{"compound": "RbNa2CeCl6", "space_group": "No. 146", "method": "r²SCAN+U", "ΔE_hull [meV/atom]": 40, "mass per unit volume [g/cm³]": 2.69}
{"compound": "BaSrHfSnO6", "space_group": "F-43m", "method": "r2SCAN", "bulk modulus B [GPa]": 169}
{"compound": "LiMnAlH6", "space_group": "P21/c", "method": "HSE06", "largest absolute integrated magnetization in any Mn atomic sphere [Bohr magnetons]": 0.75}
{"compound": "La3Pt3Ga8", "space_group": "No. 12", "method": "r2SCAN", "imaginary part of the dielectric constant due to interband transitions at 0.5 eV": 71, "imaginary part of the dielectric constant due to interband transitions at 0.75 eV": 53, "imaginary part of the dielectric constant due to interband transitions at 1 eV": 42, "imaginary part of the dielectric constant due to interband transitions at 1.25 eV": 35, "imaginary part of the dielectric constant due to interband transitions at 1.5 eV": 30, "imaginary part of the dielectric constant due to interband transitions at 2 eV": 24}
{"compound": "AlIn5As6", "space_group": "No. 162", "method": "PBEsol", "volume per atom [Å³/atom]": 22}
{"compound": "ReO3-type AlF3", "system": "p-type carriers", "method": "HSE06+SOC", "S (300 K, doping 1e+18 cm⁻³) [μV K⁻¹]": 796, "S (300 K, doping 1e+19 cm⁻³) [μV K⁻¹]": 598, "S (300 K, doping 1e+20 cm⁻³) [μV K⁻¹]": 400, "S (300 K, doping 1e+21 cm⁻³) [μV K⁻¹]": 203}
{"compound": "BaRu2C2", "space_group": "No. 70", "method": "r2SCAN", "imaginary part of the dielectric constant due to interband transitions at 3 eV": 14, "imaginary part of the dielectric constant due to interband transitions at 5 eV": 7.7}
{"compound": "Sr2Rh6As5", "space_group": "No. 139", "method": "r2SCAN", "resistivity–mean free path product along the worst axis [×10⁻¹⁶ Ω m²]": 30.8}
{"compound": "tetragonal AlInP2(112) [zincblende (110)] on top of tetragonal SnO2(100)", "method": "r²SCAN+rVV10", "work of interfacial separation [J/m^2]": 1.26, "smallest cross-interface atomic separation [Å]": 1.68, "interface dipole potential step ΔV [eV]": -0.55}
{"compound": "AgCN4H4", "space_group": "No. 2", "system": "neutral hydrogen vacancy (site 3 of 4), 40-atom simulation cell", "method": "r²SCAN+D3(BJ)", "remark": "doubtful: differences from other cells or methods may come from unequal k-meshes, smearings or other settings", "highest spin magnetic moment among all atomic sites [Bohr magnetons]": 0.204}
{"compound": "AlCo on top of HfO2", "method": "r²SCAN with HSE06 band edges", "remark": "a learned potential made the glass; doubtful", "Schottky barrier height for holes [eV]": 4.12}
{"compound": "Mn5Si", "space_group": "C2/m", "method": "r2SCAN", "theoretical bandgap energy [eV]": 0.0}
{"compound": "Mg6GaO8", "space_group": "No. 225", "method": "r2SCAN", "net magnetic moment μ [μB/atom]": 0.1}
{"compound": "SrAg2In2", "space_group": "No. 12", "method": "r2SCAN", "volume per atom [Å³/atom]": 26}
{"compound": "monoclinic RbTaO3", "space_group": "C2/m", "system": "N on O's site, site 4i at 0.12 0 0.45, in the growth that favours it most", "method": "r²SCAN with HSE06 band edges", "remark": "further charges may be stable", "ΔH_f (E_F = E_VBM + E_g/2) [eV]": 1.74}
{"compound": "Sb(0001) on Li2O(111) (antifluorite structure)", "method": "r²SCAN+rVV10 with HSE06 band edges", "Schottky barrier height for electrons [eV]": 5.38}